Computed values

Task: estimate the r²SCAN with HSE06 band edges result for La vacancy in La(CN2)F (space group Cmcm) (remark: further charges may be stable).
Answer: transition level (+/-) above Ev 0.56 eV, transition level (+/-) below Ec 3.40 eV, triple acceptor level (2-/3-) above Ev 1.23 eV and triple acceptor level (2-/3-) below Ec 2.72 eV